Compound  Symmetry  Theory  Result
PbSiCSn  P3m1  DFT (PBEsol)  unit cell volume 250.4 Å³; number of atoms in the cell 12; volume per atom 20.87 Å³
Mg3Be7H20  Pc  r2SCANh  unit cell volume 511.2 Å³; number of formula units Z 2; volume per atom 8.520 Å³
MgBeSi2P4  I-4  MS0  unit cell volume (Z = 2) 299.6 Å³
Lu8Y7MoO24  P-3m1  r2SCAN0  unit cell volume 573.6 Å³; number of atoms in the cell 40
Ga4SnS7  Pc  r2SCAN meta-GGA  unit cell volume 564.0 Å³; number of formula units Z 2
BaMoAgP3  P21/m  r2SCAN meta-GGA  unit cell volume (12 atoms) 297.0 Å³
SrAlO3  Pm-3m  r2SCAN meta-GGA  unit cell volume 54.74 Å³; number of formula units Z 1; volume per atom 10.95 Å³
Tl2PuO4  C2/m  r2SCAN meta-GGA  unit cell volume 260.8 Å³; number of atoms in the cell 14; volume per atom 18.63 Å³
Cd2MgSeTe2  P3m1  SevenNet-l3i5+D3(BJ) (machine-learned potential)  unit cell volume (Z = 1) 191.7 Å³
Bi15NiTi15SbO56  C2  r2SCAN meta-GGA  unit cell volume 2272 Å³; number of atoms in the cell 176
Pt3SeS3Te2  P3m1  HSE06+D3(BJ)  unit cell volume 169.7 Å³; number of atoms in the cell 9
Mg2Mo3O8  P63mc  r2SCANh  unit cell volume (26 atoms) 282.1 Å³